Task: estimate the r2SCAN+rVV10 with HSE06 band edges result for a Te interstitial (Teᵢ) in Mg₂TeS [P3m1] (in the growth regime where the defect forms most readily).
Answer: formation energy (charge +2, Fermi level at VBM) 1.73 eV, formation energy (charge +1, Fermi level at VBM) 1.73 eV, formation energy (charge 0, Fermi level at VBM) 1.79 eV and formation energy (charge -1, Fermi level at VBM) 3.31 eV

Q: What does r2SCAN with HSE06 band edges give for interstitial H in monoclinic Dy2O3 [C2/m] (in the growth that favours it most)?
A: The formation energy (charge +1, Fermi level at VBM) is -1.53 eV and the formation energy (charge -1, Fermi level at VBM) is 5.16 eV.